Computed values

r²SCAN predicts that barium magnesium fluoride (BaMgF4) in Cmc2_1 has a vibrational entropy S_vib at T = 50 K of 15.0 J/(mol K), a vibrational entropy S_vib at T = 100 K of 46.8 J/(mol K), a vibrational entropy S_vib at T = 200 K of 109.2 J/(mol K), a vibrational entropy S_vib at T = 298 K of 157.2 J/(mol K), a vibrational entropy S_vib at T = 600 K of 253.8 J/(mol K) and a vibrational entropy S_vib at T = 1000 K of 328.8 J/(mol K).
r²SCAN gives Ca4Ta2O9 in P-3c1 a vibrational entropy S_vib at T = 50 K of 16 J/(mol K), a vibrational entropy S_vib at T = 100 K of 68 J/(mol K), a vibrational entropy S_vib at T = 200 K of 189 J/(mol K), a vibrational entropy S_vib at T = 298 K of 294 J/(mol K), a vibrational entropy S_vib at T = 600 K of 520 J/(mol K) and a vibrational entropy S_vib at T = 1000 K of 704 J/(mol K).
r²SCAN gives AgSbF6 in R-3 a vibrational entropy S_vib at T = 50 K of 52.8 J/(mol K), a vibrational entropy S_vib at T = 100 K of 106.4 J/(mol K), a vibrational entropy S_vib at T = 200 K of 190.4 J/(mol K), a vibrational entropy S_vib at T = 298 K of 252.8 J/(mol K), a vibrational entropy S_vib at T = 600 K of 378.4 J/(mol K) and a vibrational entropy S_vib at T = 1000 K of 476.8 J/(mol K).
r²SCAN predicts that Mg3ZnO4 in Cmmm has a vibrational entropy S_vib at T = 50 K of 2.4 J/(mol K), a vibrational entropy S_vib at T = 100 K of 18.4 J/(mol K), a vibrational entropy S_vib at T = 200 K of 72.0 J/(mol K), a vibrational entropy S_vib at T = 298 K of 126.4 J/(mol K), a vibrational entropy S_vib at T = 600 K of 246.4 J/(mol K) and a vibrational entropy S_vib at T = 1000 K of 344.0 J/(mol K).
r²SCAN gives MnNb3S6 in P6_322 a vibrational entropy S_vib at T = 50 K of 13 J/(mol K), a vibrational entropy S_vib at T = 100 K of 58 J/(mol K), a vibrational entropy S_vib at T = 200 K of 160 J/(mol K), a vibrational entropy S_vib at T = 298 K of 241 J/(mol K), a vibrational entropy S_vib at T = 600 K of 403 J/(mol K) and a vibrational entropy S_vib at T = 1000 K of 528 J/(mol K).
r²SCAN+rVV10 gives Ba2LaInS5 in Cmc2_1 a vibrational entropy S_vib at T = 50 K of 45.0 J/(mol K), a vibrational entropy S_vib at T = 100 K of 120.6 J/(mol K), a vibrational entropy S_vib at T = 200 K of 241.2 J/(mol K), a vibrational entropy S_vib at T = 298 K of 323.1 J/(mol K), a vibrational entropy S_vib at T = 600 K of 475.2 J/(mol K) and a vibrational entropy S_vib at T = 1000 K of 588.6 J/(mol K).
r²SCAN+rVV10 gives Sr3TaAs3O in Pnma a vibrational entropy S_vib at T = 50 K of 37.6 J/(mol K), a vibrational entropy S_vib at T = 100 K of 108.8 J/(mol K), a vibrational entropy S_vib at T = 200 K of 215.2 J/(mol K), a vibrational entropy S_vib at T = 298 K of 286.4 J/(mol K), a vibrational entropy S_vib at T = 600 K of 419.2 J/(mol K) and a vibrational entropy S_vib at T = 1000 K of 520.0 J/(mol K).
r²SCAN predicts that AgAsS in Pnma has a vibrational entropy S_vib at T = 50 K of 23.7 J/(mol K), a vibrational entropy S_vib at T = 100 K of 50.7 J/(mol K), a vibrational entropy S_vib at T = 200 K of 90.9 J/(mol K), a vibrational entropy S_vib at T = 298 K of 117.9 J/(mol K), a vibrational entropy S_vib at T = 600 K of 168.3 J/(mol K) and a vibrational entropy S_vib at T = 1000 K of 206.1 J/(mol K).
r²SCAN+rVV10 predicts that In5As3Se3 in Pmm2 has a vibrational entropy S_vib at T = 50 K of 82 J/(mol K), a vibrational entropy S_vib at T = 100 K of 187 J/(mol K), a vibrational entropy S_vib at T = 200 K of 342 J/(mol K), a vibrational entropy S_vib at T = 298 K of 444 J/(mol K), a vibrational entropy S_vib at T = 600 K of 631 J/(mol K) and a vibrational entropy S_vib at T = 1000 K of 770 J/(mol K).
r²SCAN predicts that SrAl2GeO6 in C2/c has a vibrational entropy S_vib at T = 50 K of 15 J/(mol K), a vibrational entropy S_vib at T = 100 K of 50 J/(mol K), a vibrational entropy S_vib at T = 200 K of 122 J/(mol K), a vibrational entropy S_vib at T = 298 K of 184 J/(mol K), a vibrational entropy S_vib at T = 600 K of 324 J/(mol K) and a vibrational entropy S_vib at T = 1000 K of 443 J/(mol K).
r²SCAN predicts that MgCd4O5 in I4/m has a vibrational entropy S_vib at T = 50 K of 20 J/(mol K), a vibrational entropy S_vib at T = 100 K of 74 J/(mol K), a vibrational entropy S_vib at T = 200 K of 178 J/(mol K), a vibrational entropy S_vib at T = 298 K of 259 J/(mol K), a vibrational entropy S_vib at T = 600 K of 420 J/(mol K) and a vibrational entropy S_vib at T = 1000 K of 545 J/(mol K).
r²SCAN predicts that Mn4P6N12S in I-43m has a vibrational entropy S_vib at T = 50 K of 14 J/(mol K), a vibrational entropy S_vib at T = 100 K of 64 J/(mol K), a vibrational entropy S_vib at T = 200 K of 193 J/(mol K), a vibrational entropy S_vib at T = 298 K of 313 J/(mol K), a vibrational entropy S_vib at T = 600 K of 607 J/(mol K) and a vibrational entropy S_vib at T = 1000 K of 869 J/(mol K).